As1 N1 O1 (Cc, no. 9), lattice parameters set to PNO values | PBEsol | computed direct band gap 3.135 eV